First-principles data

| crystal | symmetry | case | method | result |
|---|---|---|---|---|
| PtCuGaAl | F-43m, #216 | - | DFT-HSE06 | electronic density of states near the Fermi level (within about 0.2 eV) 0.186 states/eV per atom; mean Fermi velocity ⟨v_F⟩ 13.59 10⁵ m/s; elastic stiffness c11 159.6 GPa; elastic stiffness c12 159.3 GPa; elastic stiffness c44 76.44 GPa |
| LaIr3Pt2 | P6/mmm | - | PBEsol+SOC | electronic density of states near the Fermi level (within about 0.2 eV) 0.854 states/eV per atom |
| AuBiOTe | Cmme, #67 | at 3 GPa | vdW-DF3-opt1 | electronic density of states near the Fermi level (within about 0.2 eV) 0.019 states/eV per atom |
| Ta2Nb2CN | P3m1 | (11-20) surface, 9.3 Å film | DFT-HSE06 | electronic density of states near the Fermi level (within about 0.2 eV) 0.427 states/eV per atom |